DFT results

[HSE06] Ga2GeO4F2 [Pnma]: unit cell volume = 396.7 Å³, number of atoms in the cell = 36
[BEEF-vdW] Ca₂CoO₃ [Immm]: volume of the conventional unit cell = 151.8 Å³, number of formula units Z = 2
[r2SCAN] Li8Se3SO16 [P1]: unit cell volume (Z = 1) = 350.2 Å³
[r2SCAN+rVV10] TlSe₂ [I4̄2d]: conventional cell volume = 1461 Å³, number of formula units Z = 16